DFT results

CaSc2ThO6 (calcium scandium thorium oxide) in Pmc21, no. 26 was studied in r²SCAN, where its volume of the unit cell (Z = 2) equals 257.2 Å³.

Within r²SCAN, ScZr3N5 (scandium zirconium nitride) in Cm, no. 8 is found to have a volume of the unit cell of 240.3 Å³, a number of atoms in the cell of 18 and a volume per atom of 13.35 Å³.

Within HSE06, intermetallic Nb11Os in Immm, no. 71 is found to have a volume of the unit cell (Z = 2) of 416.9 Å³ and a volume per atom of 17.37 Å³.

Within MACE-MPA-0 (machine-learned potential), InAlO3 (indium aluminum oxide) in C2/m, no. 12 is found to have a volume of the unit cell (Z = 4) of 243.7 Å³.